Calculated properties

Cu<sub>2</sub>NiSn [P4/mmm] | r²SCAN | colour parameter L* 79 | a* coordinate in CIELAB color space -2 | colour coordinate b* 6 | CIE 1976 a,b chroma 6
Gd3Au3Bi4 [I-43d], at 300 K | r2SCAN+rVV10 | 100 × F<sub>cubic</sub>/F<sub>harmonic</sub> at classical thermal displacements 20 | percent 4-phonon contribution to τ⁻¹ of heat-carrying phonons 5 | coherence contribution to lattice thermal conductivity in percent 11
Cs<sub>2</sub>NbOCl<sub>5</sub> [I4mm] | SevenNet-l3i5 (machine-learned potential) | enthalpy of formation -1.8 eV atom⁻¹
Zr7Ru3 [P63mc], 99Ru Mössbauer spectrum | r²SCAN | Ru IS vs. Ru metal 0.38 mm/s | Ru quadrupole coupling constant 1.03 mm/s | EFG V<sub>zz</sub> (Ru) 13.2 ×10²¹ V/m² | EFG asymmetry parameter η at the Ru site 0.80